First-principles data

[r²SCAN] SrY2InO (P4/mmm): magnitude of e²qQ/h at the O site = 1.03 MHz, highest O NQR frequency = 0.308 MHz
[r²SCAN] rhombohedral RhTi₃Zr₂ (#166): C_abs/V of a small sphere in water (400–700 nm) = 13 μm²/μm³, C_abs/V of a small sphere in water (700–1350 nm) = 4.1 μm²/μm³